Compound  Symmetry  Method  Result
LaLiO6Sn2  R3  PBEsol  conventional cell volume (hexagonal axes, 30 atoms) 374.8 Å³
C5TaTi2W2  P6_3/mmc  r2SCAN  conventional cell volume (20 atoms) 208.4 Å³; volume per atom 10.42 Å³
AlAsSe2Zn2  P3m1  r²SCAN+rVV10  conventional cell volume 135.1 Å³; number of atoms in the cell 6; volume per atom 22.52 Å³
C4InNb8  C2/m  r2SCAN  conventional cell volume (26 atoms) 379.6 Å³
AlAs3In4N2  R3m  r2SCAN  conventional cell volume (hexagonal axes) 652.2 Å³; number of atoms in the cell 30; volume per atom 21.74 Å³
Ag2InGaO4  Pmma  PET-OMat-S (machine-learned potential)  conventional cell volume 222.9 Å³; number of formula units Z 2
I2NpO8  P2_1/c  r²SCAN+rVV10  conventional cell volume 340.6 Å³; number of formula units Z 2
NiAs-type beryllium telluride  -  PBE  conventional cell volume (4 atoms) 78.91 Å³
ClNNb  Pmn2_1  PBEsol  conventional cell volume 122.9 Å³; number of atoms in the cell 6
GeIn2Ni3  P6/mmm  r2SCAN  conventional cell volume 96.27 Å³; number of atoms in the cell 6
Br6LaNp  P-6  r²SCAN+rVV10  conventional cell volume 242.6 Å³; number of formula units Z 1; volume per atom 30.32 Å³
CuAl2-type Ta2Ni  I4/mcm  r2SCAN  conventional cell volume 185.8 Å³; number of atoms in the cell 12
C8CuGe4Se8Ta16  R3m  r2SCAN  conventional cell volume (hexagonal axes, 111 atoms) 1792 Å³
ZnGa3AsTe4  P1  PBEsol  conventional cell volume 503.9 Å³; number of formula units Z 2
CuAlCr4S8  F-43m  PBE  conventional cell volume 988.9 Å³; number of atoms in the cell 56
CMo3Ta3  P4/nmm  r2SCAN  conventional cell volume 419.4 Å³; number of formula units Z 4
CF7Ti  P2_1/c  r²SCAN+U+rVV10  conventional cell volume (36 atoms) 436.0 Å³
AsPZn3  Cmme  PBEsol  conventional cell volume 375.8 Å³; number of atoms in the cell 20
Al2Cd2F2GeO8Si  C2  HSE06  conventional cell volume 351.3 Å³; number of atoms in the cell 32; volume per atom 10.98 Å³
Ge3Sc5  P6_3/mcm  optB88-vdW  conventional cell volume (16 atoms) 320.3 Å³
AsCoHNd  P4/nmm  r2SCAN  conventional cell volume 121.8 Å³; number of atoms in the cell 8; volume per atom 15.22 Å³
Cd2Al2Se3Te2  P-3m1  vdW-DF3-opt2  conventional cell volume (9 atoms) 247.0 Å³
CdMn2Br6  C2/m  rev-vdW-DF2  conventional cell volume 494.7 Å³; number of formula units Z 2
As2Ga2InN  Imm2  r2SCAN  conventional cell volume (Z = 2) 239.1 Å³